Calculated properties

With DFT-PBEsol, we obtain for a (010)-oriented Sm3Co2Ge3 surface (Cmcm) (spin polarization neglected) a specific surface energy of 0.89 J m⁻². With r2SCAN+U, we obtain for LiPbPuCl6 (P-31c) a total magnetic moment per atom of 0.56 Bohr magnetons per atom. Calculations on BiTeSe3 (P21/m) with HSE06 + SOC yield an intrinsic thermopower along the third most conductive direction at 300 K of -9 μV K⁻¹, an intrinsic thermopower along the third most conductive direction at 600 K of -18 μV K⁻¹ and an intrinsic thermopower along the third most conductive direction at 900 K of -24 μV K⁻¹. With r2SCAN+rVV10, we obtain for YSbSe3 (R-3) an energy above the convex hull of 94 meV atom⁻¹, an E_coh per atom of 4.20 eV per atom, a ρ_calc of 5.16 g cm⁻³ and a spin-orbit-corrected formation energy per atom of -1.140 eV per atom.